DFT results

Calculations on tetragonal VZnGa2 (space group I-4m2, tetragonal) with DFT-r2SCAN yield a V/N of 14.3 Å3/atom.

With DFT-r2SCAN, we obtain for orthorhombic CoIr2 (space group Immm, orthorhombic) a V/N of 13.2 Å3/atom.

Calculations on RbKCuCl4 (space group P21/m) with r2SCAN+rVV10 yield a V/N of 27.4 Å3/atom.

With DFT-r2SCAN, we obtain for cubic Co3Ni (space group Pm-3m, cubic) a V/N of 10.7 Å3/atom.

Calculations on hexagonal AlB2As3 (space group P63mc, hexagonal) with PET-OMat-S (machine-learned potential) yield a V/N of 16.9 Å3/atom.

Calculations on trigonal Mg3O2(OH)2 (space group P-3m1, trigonal) with r2SCAN+rVV10 yield a V/N of 8.5 Å3/atom.

Calculations on VFe2Rh3 (space group Cmmm) with DFT-r2SCAN yield a V/N of 13.4 Å3/atom.

With r2SCAN+rVV10, we obtain for C9H14N4O (space group P-1) a V/N of 8.0 Å3/atom.

Calculations on orthorhombic InAlS2 (space group Ima2, orthorhombic) with PET-MAD-S 1.6 (machine-learned potential) yield a V/N of 24.2 Å3/atom.

Calculations on hexagonal HfPtGa (space group P-62m, hexagonal) with DFT-r2SCAN yield a V/N of 17.3 Å3/atom.

With PET-OMat-S (machine-learned potential), we obtain for hexagonal VPdS2 (space group P-6m2, hexagonal) a V/N of 16.1 Å3/atom.

With r2SCAN+D4, we obtain for hexagonal MgCu3Zn2 (space group P63/mmc, hexagonal) a V/N of 13.4 Å3/atom.

Calculations on rhombohedral K2TlSc3F12 (space group R-3m, rhombohedral) with DFT-r2SCAN yield a V/N of 17.9 Å3/atom.

With r2SCAN+U, we obtain for monoclinic Ba2FeAs2O6 (space group C2/m, monoclinic) a V/N of 18.1 Å3/atom.

With r2SCAN+U+rVV10, we obtain for CsFe2GeI8 (space group P1) a V/N of 42.3 Å3/atom.

Calculations on trigonal Bi2Ni2S5 (space group P-3, trigonal) with r2SCAN+rVV10 yield a V/N of 21.6 Å3/atom.